NaCrSe2 (space group R-3m) | DFT (PBE) | cell volume (hexagonal axes, Z = 3) 253.0 Å³
YBaNO (space group #123) | DFT (PBEsol) | cell volume 70.45 Å³ | number of formula units Z 1
BaN2Br2 (space group P-3m1) | r2SCAN+rVV10 | cell volume 163.5 Å³ | number of atoms in the cell 5
Pd3Cu3V2 (space group #21) | MACE-MPA-0 (machine-learned potential) (remark: not the ground state) | cell volume (Z = 2) 219.7 Å³ | volume per atom 13.73 Å³